compound, theory, remark, phonon contribution to the entropy at 300 K [k_B per atom], zero-point energy [meV per atom]
a-Fe60Ni15P25, r2SCAN, a learned potential made the glass, 3.43, 40.0
amorphous Ta60La24Al16 oxide, r2SCAN+rVV10, a learned potential made the glass, 2.45, 70.8
amorphous Zn48In39Sn13 oxide, r2SCAN+rVV10, a learned potential made the glass, 2.72, 59.9
amorphous As21Ge15Te49Se15, r2SCAN+rVV10, a learned potential made the glass, 5.47, 22.3
amorphous Al60Y26Si14 oxynitride with 32% N, r2SCAN+rVV10, a learned potential made the glass, 1.80, 86.1
melt-quenched amorphous (TiO2)0.514(GeO2)0.369(Ta2O5)0.117, r2SCAN+rVV10, a learned potential made the glass, 2.23, 75.9
melt-quenched amorphous (Nb2O5)0.495(Ta2O5)0.339(HfO2)0.165, r2SCAN+rVV10, a learned potential made the glass, 2.39, 71.4
amorphous Si64Mg36 oxide, r2SCAN+rVV10, a learned potential made the glass, 1.77, 95.6
a-Fe80Cr5B15, r2SCAN, a learned potential made the glass, 3.14, 45.6
melt-quenched amorphous Ge47As16Se37, r2SCAN+rVV10, a learned potential made the glass, 4.59, 28.3
amorphous N55Si45 at 3.016 g/cm³, r2SCAN+rVV10, a learned potential made the glass, 1.23, 108
melt-quenched amorphous Hf0.9Lu0.1O0.78N0.78, r2SCAN+rVV10, a learned potential made the glass, 2.56, 66.3